Calculated properties

LiPb2InO6 in R3 was studied in DFT (r2SCAN), where its conventional cell volume (hexagonal axes, Z = 3) equals 384.3 Å³. ScMnAl2O6 in Pc was studied in PBE+U, where its cell volume V equals 201.6 Å³ and its number of atoms in the cell equals 20. Within DFT (r2SCAN), Ti5Mg3 in Cmmm is found to have a cell volume (16 atoms) of 295.5 Å³. Ti3W3Au2 in R32 was studied in r2SCAN+rVV10, where its cell volume V (hexagonal axes, Z = 3) equals 383.6 Å³. Within SG4, HgMoIr2 in P4/mmm is found to have a conventional cell volume of 62.64 Å³, a number of atoms in the cell of 4 and a volume per atom of 15.66 Å³. SrRhF6 in R-3 was studied in DFT-PBEsol (remark: doubtful: two programs disagree under PBEsol), where its volume of the unit cell (hexagonal axes) equals 401.0 Å³, its number of formula units Z equals 3 and its volume per atom equals 16.71 Å³. Na2Hg2SnSb in P-6m2 was studied in DFT (r2SCAN), where its volume of the conventional unit cell equals 153.3 Å³ and its number of formula units Z equals 1. Within r2SCAN+D3(BJ)-ATM+SOC, MgCd3Hg2Te6 in P3m1 is found to have a conventional cell volume of 413.9 Å³ and a number of atoms in the cell of 12.